formula & space group & method & result \\
\hline
SrCoZn₂Ga & P4/mmm & DFT-r2SCAN & bulk resistivity times mean free path along the axis where the product is largest 44.7 ×10⁻¹⁶ Ω m² \\
HgSnPo & P4/nmm & r²SCAN+rVV10 & bulk resistivity times mean free path along the axis where the product is largest 101 ×10⁻¹⁶ Ω m² \\
MnFe₅ & Cmmm & DFT-r2SCAN & bulk resistivity times mean free path along the axis where the product is largest 11.2 ×10⁻¹⁶ Ω m²; current spin polarization 43 % \\
Cr2Te2BrCl & Pmm2 & r²SCAN+rVV10 & bulk resistivity times mean free path along the axis where the product is largest 968 ×10⁻¹⁶ Ω m²; current spin polarization -7 % \\
Mo₄Al₁₇ & C2/c & DFT-r2SCAN & bulk resistivity times mean free path along the axis where the product is largest 69.6 ×10⁻¹⁶ Ω m² \\
TiPTe & Immm & DFT-r2SCAN & bulk resistivity times mean free path along the axis where the product is largest 162 ×10⁻¹⁶ Ω m² \\
Co₂RhIr₃ & R3̄m & DFT-r2SCAN & bulk resistivity times mean free path along the axis where the product is largest 14.1 ×10⁻¹⁶ Ω m² \\
TiNbC2 & P4/mmm & DFT-r2SCAN & bulk resistivity times mean free path along the axis where the product is largest 9.94 ×10⁻¹⁶ Ω m² \\
BaInGe₂Se₆ & C2/c & r²SCAN+rVV10 & bulk resistivity times mean free path along the axis where the product is largest 128 ×10⁻¹⁶ Ω m² \\
BaRuAs & P4/nmm & r²SCAN+rVV10 & bulk resistivity times mean free path along the axis where the product is largest 42.9 ×10⁻¹⁶ Ω m² \\
La₂Pd₄InAl & P3̄m1 & DFT-r2SCAN & bulk resistivity times mean free path along the axis where the product is largest 25.8 ×10⁻¹⁶ Ω m² \\
Ca2NiPt4Ge3 & P-4m2 & DFT-r2SCAN & bulk resistivity times mean free path along the axis where the product is largest 26.7 ×10⁻¹⁶ Ω m² \\
Ca₃Zr₂NbN₆ & C2/m & DFT-r2SCAN & bulk resistivity times mean free path along the axis where the product is largest 26.3 ×10⁻¹⁶ Ω m² \\
Sc₄SiSb & C2/c & DFT-r2SCAN & bulk resistivity times mean free path along the axis where the product is largest 48.0 ×10⁻¹⁶ Ω m²; current spin polarization 1 % \\
SrHfCu₄Al₂ & P6̄m2 & DFT-r2SCAN & bulk resistivity times mean free path along the axis where the product is largest 58.6 ×10⁻¹⁶ Ω m²; current spin polarization -10 % \\
Mg₂AgAl₃ & R3̄m & DFT-r2SCAN & bulk resistivity times mean free path along the axis where the product is largest 15.3 ×10⁻¹⁶ Ω m² \\